First-principles data

Calculations on distorted-rutile NbO$_{2}$ (space group I4$_{1}$/a) (ε$_{biax}$ = -1% in the (001) plane) with PBEsol yield a lowest zone-center optical phonon frequency (negative if imaginary) of 63.41 cm⁻¹.
Calculations on Y$_{2}$AgCu$_{3}$ (space group P4mm) with PBEsol yield a lowest zone-center optical phonon frequency (negative if imaginary) of 58.41 cm⁻¹, a phonon resistivity ρ$_{ph}$ perpendicular to c at room temperature of 15.24 μΩ cm, a phonon-limited resistivity along the c axis at room temperature of 25.91 μΩ cm, a λ$_{ep}$ of 0.278 and a 300 K electron mean free path of 9.218 nm.
With LDA, we obtain for SbTe$_{2}$ (space group C2/m) (constrained to the AsTe$_{2}$ lattice) a lowest zone-center optical phonon frequency (negative if imaginary) of 26.58 cm⁻¹.
With PET-OMAD-S (machine-learned potential), we obtain for ordered ZnSe$_{0.125}$Te$_{0.875}$ (space group P3m1) (under biaxial strain of -3% in the (10$\bar{1}$0) plane, other dimensions fixed) a lowest zone-center optical phonon frequency (negative if imaginary) of 18.98 cm⁻¹.